r2SCAN predicts that LaFeCo2 (R-3m) has a Re(ε) at 633 nm of -0.24 and an optical dielectric constant (imaginary part, 633 nm) of 22.

r2SCAN gives tetragonal SrAg2Zn2 (P4/nmm) a Re(ε) at 633 nm of -18 and an optical dielectric constant (imaginary part, 633 nm) of 12.